DFT results

* In3Al3P4As2 (Cm, monoclinic): PBE unit cell volume (Z = 2) 586.4 Å³
* LaMg3Ga2 (C2/m): r2SCAN unit cell volume 550.3 Å³, number of atoms in the cell 24
* Ca-Fe-Sn compound CaFeSn2 (Cmcm, orthorhombic): PBEsol unit cell volume (Z = 4) 373.8 Å³
* Hf-Ti-Mo-Rh compound HfTiMoRh (P4mm, tetragonal): r2SCAN unit cell volume (Z = 1) 65.68 Å³
* Mg-Cu-Au-Zn compound MgCuAu4Zn2 (R-3m, rhombohedral): r2SCAN unit cell volume (hexagonal axes, 24 atoms) 376.8 Å³
* Cd-Mg-Cu compound CdMg2Cu2 (I4/mmm, tetragonal): optB88-vdW unit cell volume 185.1 Å³, number of formula units Z 2, volume per atom 18.51 Å³
* Mo-Pt compound MoPt3 (Pmmm, orthorhombic): EAM (force field) unit cell volume 60.97 Å³, number of formula units Z 1, volume per atom 15.24 Å³
* Mn3Fe2Si3 (P63/mcm): r2SCAN unit cell volume 194.9 Å³, number of formula units Z 2
* cadmium gallium bismuth selenide CdGa4Bi4Se (R3m, rhombohedral): HISS unit cell volume (hexagonal axes) 922.8 Å³, number of atoms in the cell 30, volume per atom 30.76 Å³
* yttrium iron boride YFeB (P4/nmm, tetragonal): PBEsol unit cell volume (Z = 2) 93.33 Å³
* Sc-Co-Bi compound Sc5Co2Bi (P4/mmm, tetragonal): r2SCAN unit cell volume 159.8 Å³, number of formula units Z 1, volume per atom 19.98 Å³
* V-Ir-Rh compound VIrRh4 (Cmmm, orthorhombic): r2SCAN unit cell volume 163.5 Å³, number of formula units Z 2
* titanium indium carbide Ti4InC2 (R-3m, rhombohedral): r2SCAN unit cell volume (hexagonal axes, 21 atoms) 298.8 Å³, volume per atom 14.23 Å³
* In3GaAl4N2P6 (Cm, monoclinic): r2SCAN unit cell volume 636.1 Å³, number of formula units Z 2
* Ta2O5 (Cmmm): r2SCAN unit cell volume 194.0 Å³, number of formula units Z 2, volume per atom 13.86 Å³
* cadmium tin arsenide (Aem2, orthorhombic): r2SCAN unit cell volume (Z = 8) 913.8 Å³